Computed values

| formula | space group | system | method | cleavage energy [J/m2] |
|---|---|---|---|---|
| In4TeSeS2 | Cm | sheet, 2 layers | PET-OMAD-S+D3(BJ) (machine-learned potential) | 0.47 |
| Bi$_2$Te$_2$S | R$\bar{3}$m | two-dimensional structure, 1L | MACE-MPA-0+D3(BJ) (machine-learned potential) | 0.42 |
| γ-zinc chloride | - | two-dimensional structure, 3-layer-thick film | PBE+D3(BJ) | 0.20 |
| 6R-lead iodide | - | two-dimensional structure, 2-layer-thick film | PBE+D3(BJ) | 0.20 |
| beta-gallium selenide | P6$_3$/mmc | two-dimensional structure, 2-layer-thick film | PET-OMAD-S+D3(BJ) (machine-learned potential) | 0.49 |
| HfZrSe4 | C2/m | sheet, 3 layers | PBE+D3(BJ) | 0.46 |
| WReS$_4$ | C2/m | two-dimensional structure, 2-layer-thick film | rev-vdW-DF2 | 0.42 |
| In$_2$SeS | Cm | two-dimensional structure, 2-layer-thick film | PBE+D3(BJ) | 0.30 |
| HfVSe$_4$ | P2/m | two-dimensional structure, 1L | PBE+D3(BJ) | 0.53 |
| BiSbSeTe$_2$ | Pm | two-dimensional structure, 2-layer-thick film | PET-MAD-S 1.6+D3(BJ) (machine-learned potential) | 0.33 |
| TiSnSe$_4$ | P2/m | two-dimensional structure, 1L | LDA | 0.31 |
| ZrSSe | P$\bar{3}$m1 | two-dimensional structure, 2-layer-thick film | rev-vdW-DF2 | 0.35 |
| WMo$_3$S$_8$ | Cm | two-dimensional structure, 2-layer-thick film | PET-OMat-S+D3(BJ) (machine-learned potential) | 0.51 |
| ZrTiTe$_4$ | P2/m | two-dimensional structure, 2-layer-thick film | PBE+D3(BJ) | 0.63 |
| SnSeS | P1 | two-dimensional structure, 2-layer-thick film | MACE-MPA-0+D3(BJ) (machine-learned potential) | 0.37 |
| InGaTe2 | P63mc | sheet, 2 layers | r²SCAN+D3(BJ) | 0.24 |